monoclinic CaC$_2$-III by GGA-PBEsol => unit cell volume (Z = 4) 187.4 Å³
PdLa$_2$ [Pnma, no. 62] by GGA-PBEsol => unit cell volume (Z = 4) 330.6 Å³, volume per atom 27.55 Å³
In$_6$Zr [Fm$\bar{3}$m, no. 225] by GGA-PBEsol => unit cell volume 689.2 Å³, number of atoms in the cell 28
KSbSe2 [P2/c] by GGA-PBE => unit cell volume (Z = 4) 554.3 Å³, volume per atom 34.64 Å³